Computed values

Within HSE06 hybrid DFT, YbTe (space group Fm-3m) is found to have a lattice thermal conductivity in its best direction at 300 K by the Boltzmann equation in HSE06 of 6.97 W/(m K) and a rise in the lattice thermal conductivity in HSE06 at 300 K with one isotope of each element of 1.31 %.
Within HSE06+SOC, n-type carriers in As1 Bi1 Se3 (space group R3m, #160) is found to have a Seebeck coefficient at 300 K (doping 1e+18 per cm³) of -296 μV/K, a Seebeck coefficient at 300 K (doping 1e+19 per cm³) of -122 μV/K and a Seebeck coefficient at 300 K (doping 1e+20 per cm³) of -51 μV/K.
C1 Si1 Y3 (space group Pm3̄m, #221) was studied in r2SCAN meta-GGA, where its density equals 4.621 g/cm³, its mean distance to the nearest neighbour equals 2.596 Å, its lattice constant a equals 4.795 Å and its mean distance from the Si site to its 12 nearest neighbours equals 3.391 Å.
Within HSE06 hybrid DFT, Fe3NiP2 (space group Pmc21) is found to have a calculated band gap of 0.00 eV.
Ga6 Mn6 Sc1 (space group Imm2, #44) was studied in r2SCAN meta-GGA, where its elastic constant (C11) equals 222 GPa, its elastic constant (C12) equals 41.6 GPa, its elastic constant (C13) equals 38.0 GPa, its elastic constant (C22) equals 168 GPa, its elastic constant (C23) equals 39.1 GPa and its elastic constant (C33) equals 150 GPa.
Within r2SCAN meta-GGA, Zn3 Zr2 (space group Cmcm, #63) is found to have a volume of 17.8 Å³/atom.
C2H6I5SeTa (space group Cmc21) was studied in ωB97X, where its calculated band gap equals 6.39 eV.
Ag1 Pd1 Ti1 Zr1 (space group P4mm, #99) was studied in r2SCAN meta-GGA, where its resistivity times mean free path along worst axis equals 25.2 ×10⁻¹⁶ Ω m².
ordered Ba₀.₈Sr₀.₂Te (space group I4/mmm, #139) was studied in rev-vdW-DF2, where its formation energy equals -1.81 eV/atom.
Within WC, ordered Ba₂.₅Sr₀.₅LaCd₄ (space group I4/mmm, #139) is found to have a calculated band gap of 0.00 eV.
Ir1 Rb1 S2 (space group R3m, #160) was studied in DFT (PBEsol), where its hole mass (harmonic mean over directions) equals 0.917 m_e, its shear modulus (Hill average) equals 41.03 GPa, its Young's modulus (Hill average) equals 104.5 GPa, its elastic constant C11 equals 164.7 GPa and its elastic constant C12 equals 59.61 GPa.
Within r2SCAN meta-GGA, Ag1 Al1 Cr4 S8 (space group F4̄3m, #216) is found to have an isochoric specific heat at 298 K of 0.508 J/(g K).
Cs1 Eu1 In1 Te3 (space group Cmcm, #63) was studied in r²SCAN+rVV10, where its sizes of spin moments (with spin-orbit coupling, Eu) equals 6.81 μB.
Br6 Cu2 Fe1 (space group C2/c, #15) was studied in r²SCAN+U+rVV10, where its magnetic moment equals 0.44 μB/atom.
La₀.₃₉Hf₀.₃₂Al₀.₂₉O₁.₆₆ glass was studied in r²SCAN+rVV10 (remark: a learned potential made the glass), where its harmonic heat capacity (500 K) equals 0.407 J/(g K) and its harmonic heat capacity (600 K) equals 0.420 J/(g K).
Within DD-RSH-CAM, Sc on W's site in ScWN3 (space group P21/m) is found to have a transition level above valence band (+3/+2) of 0.77 eV, a transition level below conduction band (+3/+2) of 2.13 eV, a transition level above valence band (+2/+1) of 1.52 eV, a transition level below conduction band (+2/+1) of 1.38 eV, a transition level above valence band (+1/-1) of 1.91 eV and a transition level below conduction band (+1/-1) of 0.99 eV.
Ag1 Br1 Cl3 Ga1 (space group P1, #1) (+2% [100] uniaxial strain, lateral dimensions fixed) was studied in r2SCAN meta-GGA, where its energy relative to the unstrained cell equals 0.392 meV/atom and its uniaxial stress, positive in tension equals 0.197 GPa.
Substitutional P on the O site (6-fold site) in orthorhombic La₂CoO₄ (space group Cmce, #64) (1 out of 16) was studied in r2SCAN meta-GGA, where its lattice constant a equals 5.572 Å, its lattice constant b equals 12.92 Å, its lattice constant c equals 5.593 Å, its mean distance from the doped site to its 2 nearest neighbours equals 2.092 Å and its change in volume per atom equals 5.330 %.
Within r²SCAN+SOC, C₉H₇NO₄Zn (space group C2/c, #15) is found to have a valence spin splitting of 0.00 meV, a valence spin splitting coefficient α of 0.00 eV Å, a conduction spin splitting of 0.00 meV and a conduction spin splitting coefficient α of 0.00 eV Å.
ordered Mg₀.₂₅Cd₀.₂₅Zn₀.₅ (space group I4/mmm, #139) was studied in r2SCAN meta-GGA, where its resistivity times mean free path, ρλ (along c) equals 7.457 10⁻¹⁶ Ω m².
Within r²SCAN with HSE06 band edges, antisite Sn on the Ti sublattice in O4 Sn1 Ti1 (space group I4₁md, #109) (under the most favorable growth conditions for the defect) (remark: Its formation energy is below zero at every Fermi level, so either the crystal takes up this defect in bulk, or a competing phase that would limit it isn't listed) is found to have a formation energy with Fermi level in mid gap of -0.20 eV.
Within r²SCAN+rVV10, C₇H₇Cl₂CuN₇ (space group P1̄, #2) is found to have a hole mass (at 11° from the normal to the ab plane) of 4.2 m_e, a hole mass (at 6° from b) of 17 m_e and a hole mass (at 4° from the normal to the bc plane) of 46 m_e.
F3 Ga1 Nb1 (space group Pm3̄m, #221) was studied in DFT-LDA, where its formation energy equals -1.80 eV/atom.
A P interstitial in ordered GaSb₀.₅P₀.₅ (space group I4̄2d, #122) was studied in HSE06 hybrid DFT (remark: further charges may be stable), where its transition level above valence band (+1/-1) equals 0.70 eV and its transition level below conduction band (+1/-1) equals 0.90 eV.